compound  space group  case  method  remark  result
CaBeB2O5  P21/c  -  r2SCAN  -  vibrational frequency with the highest IR intensity 1007 1/cm; integrated intensity of the strongest infrared absorption band 1112 km/mol; total intensity of the IR-active modes 7561 km/mol; largest ω$_{LO}$ among the polar modes 1476 1/cm
Ag1 Mn1 O2  C2/m, #12  -1% biaxial strain in the (100) plane  PBEsol  not the ground state; without LO-TO splitting  highest Γ-point phonon frequency 601 1/cm
I2 Mg1 N2  C2/m, #12  -  r2SCAN+rVV10  -  average Bader charge of Mg 1.68 e; average Bader charge of N -0.01 e; average Bader charge of I -0.83 e
Al1 Ba2 Te4  P2$_{1}$/m, #11  -  r2SCAN+SOC  The undoped crystal's own electrons and holes change the coefficient by 10 μV/K or more up to 10²⁰ per cm³ at 300 K, up to 10²¹ at 600 K and up to 10²¹ at 900 K, and the second set's often at heavier doping and lower temperature too. Those values, of which some even have their sign reversed, hang on the overlap, and on giving electrons and holes the same relaxation time. r2SCAN can close a real gap. HSE06 gives these bands no gap  Seebeck coefficient α at 300 K without doping -12 uV/K; Seebeck coefficient α at 600 K without doping 0 uV/K; Seebeck coefficient α at 900 K without doping 0 uV/K
Au1 I4 O12 Rb1  C2, #5  -  r2SCAN  -  B/G 1.45; longitudinal wave speed c$_{L}$ 2.72 km/s; speed of sound (transverse waves) 1.63 km/s; mean sound velocity v$_{m}$ 1.81 km/s; θ$_{D}$ 210 K; lower limit of lattice thermal conductivity 0.51 W m-1 K-1
Gd1 S2 Tl1  R$\bar{3}$m, #166  -  HSE06  -  largest local magnetic moment (spin contribution) 7.019 μB
Ba2N2F  C2/c  +2% biaxial strain in the (001) plane  r2SCAN  -  average DOS within approximately ±0.2 eV of the Fermi level 0.364 states/eV per atom; E$_{strain}$ 2.853 meV/atom; mean biaxial stress (tension positive) 1.030 GPa
Lu1 Nb1 O4  Pban, #50  -  HSE06  -  lowest zone-center optical phonon frequency (negative if imaginary) 75.02 1/cm
Ag2GeSeS2  Cmc21  -  r2SCAN+SOC  The undoped crystal's own electrons and holes change the coefficient by 10 μV/K or more up to 10¹⁹ per cm³ at 900 K, and the second set's often at heavier doping and lower temperature too. Those values hang on the gap, and on giving electrons and holes the same relaxation time. r2SCAN usually makes a gap too narrow. HSE06 gives these bands a gap of 1.45 eV  Seebeck coefficient along a at zero doping and T = 600 K -427 uV/K; Seebeck coefficient along a at zero doping and T = 900 K -311 uV/K; S$_{b}$ (undoped, 600 K) -489 uV/K; S$_{b}$ (undoped, 900 K) -330 uV/K; intrinsic S$_{cc}$(600 K) -514 uV/K; intrinsic S$_{cc}$(900 K) -340 uV/K
SrZn2AlGe  Imm2  -  r2SCAN  -  compression modulus 64 GPa
Be1 Ge1 Te4 Tl2  I$\bar{4}$2m, #121  -  HSE06  -  theoretical VBM–CBM gap 0.79 eV
Ni1 P2 Zr2  P6$_{3}$/mmc, #194  -  r2SCAN  -  TCR at 300 K 0.38 % per K; electrical resistivity at 77 K 4.0 μΩ-cm; resistivity of a 8 nm nanowire along the most favorable of the three axes at 300 K 77 μΩ-cm; current-weighted electron mean free path at 300 K 16 nm; Drude momentum relaxation time at 300 K 28 fs; electronic contribution to the thermal conductivity at 300 K (Wiedemann–Franz law) 23 W m-1 K-1